[MS-B86bl] MgIr₂Ga (Fm3̄m): unit cell volume = 225.4 Å³, number of atoms in the cell = 16
[r2SCAN] Lu₂Mn₃Si₅ (P4/mnc): conventional cell volume = 593.6 Å³, number of formula units Z = 4, volume per atom = 14.84 Å³
[r2SCAN] ordered ScSbSe₁.₅Te₁.₅ (Pm) (remark: doubtful: the cells may differ in a second way, such as a distortion that only some of them made, so their differences needn't come from the stated change): unit-cell volume (10 atoms) = 296.4 Å³
[r2SCAN] La₂Rh₄GeAs₃ (P4̄m2): cell volume V = 185.7 Å³, number of formula units Z = 1
[PET-OMat-S (machine-learned potential)] double perovskite Ba₂CuWO₆: cell volume = 282.5 Å³, number of formula units Z = 2, volume per atom = 14.13 Å³
[WC] Ti₆MoAl₅ (Cmmm): volume of the conventional unit cell (24 atoms) = 381.0 Å³
[AM05] Sc2HfP2 (Immm): volume of the unit cell (Z = 2) = 198.8 Å³
[vdW-DF2] Ti₃GeC₂ MAX phase: unit cell volume (Z = 2) = 157.3 Å³
[HISS] TiGeO₄ (P4̄2₁m): volume of the conventional unit cell = 115.5 Å³, number of atoms in the cell = 12
[r2SCAN] MnCoGe (Pnma): cell volume V = 155.6 Å³, number of atoms in the cell = 12
[r2SCAN+rVV10] Ti2AlGe3 (Amm2): unit cell volume (Z = 2) = 188.3 Å³
[MS-PBEl] La₃CoC₄ (P1̄): volume of the conventional unit cell = 135.6 Å³, number of atoms in the cell = 8, volume per atom = 16.95 Å³
[r2SCAN] ZrCo₃Ge₃ (R3̄m): volume of the unit cell (hexagonal axes, Z = 12) = 1157 Å³
[MACE-MPA-0 (machine-learned potential)] Ir₄Rh₄Zn₄Al₃In (P4̄2m): cell volume V = 226.8 Å³, number of formula units Z = 1
[PBE] KNa₂Cu₃As₂ (R3̄m): cell volume (hexagonal axes, Z = 3) = 513.4 Å³, volume per atom = 21.39 Å³
[r2SCAN] CdZn₃S₄ (I4̄2m): unit-cell volume = 333.9 Å³, number of formula units Z = 2
[PBEsol] Ag₂GeS₃ (Cmc2₁): cell volume V = 517.2 Å³, number of formula units Z = 4
[PBE] Au₃NbSe₃S (R3m): cell volume V (hexagonal axes) = 674.9 Å³, number of formula units Z = 3
[PET-OMat-S (machine-learned potential)] HfNb₃O₈ (Pmmm): unit cell volume = 149.4 Å³, number of formula units Z = 1
[SCAN] CsKNH₅ (Cm): volume of the unit cell = 284.8 Å³, number of atoms in the cell = 16
[PBEsol] KCdFBrCl (P1): unit cell volume (Z = 4) = 531.6 Å³
[r2SCAN+U] Bi₂CuFeO₆ (R3): unit cell volume (hexagonal axes, Z = 3) = 362.7 Å³
[PBEsol] CuNiAl₄Ru₄ (P4/m): unit cell volume = 127.9 Å³, number of atoms in the cell = 10, volume per atom = 12.79 Å³
[PET-OMAD-S (machine-learned potential)] HfRhAl (Pnma): conventional cell volume (Z = 4) = 198.7 Å³
[MS2] TiTcPdAl (F4̄3m): unit cell volume (16 atoms) = 229.2 Å³
[HSE06] MoIr₅ (Cmmm): volume of the unit cell (12 atoms) = 169.8 Å³
[r2SCAN] Li₇RhO₆ (R3): cell volume V (hexagonal axes) = 369.6 Å³, number of formula units Z = 3, volume per atom = 8.800 Å³
[revTPSS] TaN (P-62m): conventional cell volume = 67.92 Å³, number of formula units Z = 3
[rev-vdW-DF2] B₂NAs (P6̄m2): unit cell volume (4 atoms) = 53.88 Å³
[PBE+D3(BJ)] InTe (indium(II) telluride) (P6₃/mmc): conventional cell volume (8 atoms) = 282.2 Å³
[PBEsol] CoPdSi₂ (P2₁): unit-cell volume (Z = 2) = 97.43 Å³, volume per atom = 12.18 Å³
[r2SCAN+rVV10] TlIrS2 (P63/mmc): cell volume = 160.6 Å³, number of formula units Z = 2